According to DFT (PBE), Zn2CdGa2GeO8 [Cm, no. 8] has a unit-cell volume (28 atoms) of 327.9 Å³.

According to rev-vdW-DF2, cobalt(III) chloride (CoCl3) [P-31m, no. 162] has a unit-cell volume of 161.1 Å³ and a number of formula units Z of 2.

According to r2SCAN meta-GGA, Sr2Mg4InGe3 [P-4m2, no. 115] has a unit-cell volume of 243.1 Å³ and a number of formula units Z of 1.

According to r2SCAN+rVV10, RbLaSe4 [P4/nbm] has a unit-cell volume of 357.8 Å³, a number of atoms in the cell of 12 and a volume per atom of 29.82 Å³.